DFT results

r²SCAN gives Rh4SnV3O16 (Pmm2) a cell volume of 249.8 Å³, a number of atoms in the cell of 24 and a volume per atom of 10.41 Å³.
PBE predicts that grossite CA2 has a cell volume (Z = 4) of 613.0 Å³.